hexagonal VW₃CN₃ (space group P-6m2) | PET-OMAD-S (machine-learned potential) | unit cell volume (Z = 1) 78.00 Å³ | volume per atom 9.749 Å³
triclinic Mg₁₅HgGa₈P₈N₃₂ (space group P1) | r2SCANh | conventional cell volume 704.6 Å³ | number of atoms in the cell 64 | volume per atom 11.01 Å³
monoclinic CsAuTeSe₂ (space group C2/c) | HSE12 | cell volume 748.6 Å³ | number of atoms in the cell 20
trigonal BaScMg₂In₂ (space group P-3m1) | r²SCAN | unit cell volume (6 atoms) 174.0 Å³ | volume per atom 29.00 Å³
trigonal SnTi₂SSe₅ (space group P3m1) | r2SCAN+rVV10 | volume of the unit cell 208.5 Å³ | number of atoms in the cell 9 | volume per atom 23.17 Å³
SnSi3O8 (space group C2) | LDA | unit cell volume 303.6 Å³ | number of formula units Z 2
cubic HfAuAgZn (space group F-43m) | optB86b-vdW | unit cell volume (16 atoms) 276.7 Å³ | volume per atom 17.29 Å³
orthorhombic TiTaSiGe (space group Pmm2) | PBEsol | volume of the conventional unit cell (Z = 2) 123.9 Å³
orthorhombic Ti₂Rh₂Co₃Ni (space group Fmmm) | HSE06 | unit cell volume (Z = 4) 385.4 Å³
hexagonal HfTe (space group P-6m2) | HSE06 | cell volume V 46.43 Å³ | number of formula units Z 1
trigonal Zr₃NbGa₂C₂ (space group P3m1) | MACE-MPA-0 (machine-learned potential) | unit cell volume 131.4 Å³ | number of atoms in the cell 8 | volume per atom 16.42 Å³
tetragonal Ba₂ZnTe₂F₂ (space group P-4m2) | HSE06 | unit cell volume (Z = 1) 189.1 Å³
tetragonal CsEuBrCl₂ (space group P4/mbm) | r2SCAN+rVV10 | conventional cell volume 352.2 Å³ | number of formula units Z 2
monoclinic CuNiV₂O₇ (space group P2₁/c) | r²SCAN | cell volume (Z = 4) 502.0 Å³ | volume per atom 11.41 Å³
K4Pa3NpN8 (space group R-3m) | r²SCAN | conventional cell volume (hexagonal axes, 48 atoms) 850.6 Å³
Ti2MoCN2 (space group P3m1) | r²SCAN | unit cell volume 59.03 Å³ | number of atoms in the cell 6 | volume per atom 9.839 Å³